First-principles data

With PBEsol, we obtain for vacancy-ordered double perovskite cesium hexachlorotungstate(IV) a cell volume V (36 atoms) of 1043 Å³ and a volume per atom of 28.97 Å³.
Calculations on arsenic(V) chloride (AsCl$_{5}$) [#215] with r2SCAN+rVV10 yield a volume of the conventional unit cell of 188.0 Å³ and a number of atoms in the cell of 6.
With PBEsol, we obtain for RbLaO$_{2}$ [#166] a volume of the unit cell (hexagonal axes, Z = 3) of 231.5 Å³.
Calculations on AuIn5Te8 [P-42m] with r2SCAN+rVV10 yield a conventional cell volume of 486.2 Å³ and a number of formula units Z of 1.
Calculations on Ba$_{2}$Zr$_{3}$O$_{8}$ [#12] with r²SCAN yield a unit cell volume of 433.0 Å³, a number of atoms in the cell of 26 and a volume per atom of 16.66 Å³.
With PET-OMat-S (machine-learned potential), we obtain for Ag3Bi2SbS6 [P-3m1] a unit cell volume (12 atoms) of 266.6 Å³.
With r2SCAN+rVV10, we obtain for MoB$_{2}$S$_{4}$ [#160] a unit cell volume (hexagonal axes) of 326.3 Å³ and a number of formula units Z of 3.
With r²SCAN, we obtain for La$_{4}$Ni$_{3}$Ir [#166] a volume of the unit cell (hexagonal axes) of 1300 Å³ and a number of formula units Z of 6.
Calculations on Cr$_{3}$GeP [#63] with PBEsol yield a unit cell volume of 263.5 Å³ and a number of atoms in the cell of 20.
With PBEsol, we obtain for Li$_{4}$Cu$_{2}$AgAl [#166] a volume of the conventional unit cell (hexagonal axes, Z = 3) of 329.3 Å³.
Calculations on AgBiS2 [R-3m] with WC yield a unit cell volume (hexagonal axes) of 257.4 Å³, a number of formula units Z of 3 and a volume per atom of 21.45 Å³.
With PET-OMAD-S (machine-learned potential), we obtain for V6MoW3 [Amm2] a unit-cell volume of 278.9 Å³ and a number of atoms in the cell of 20.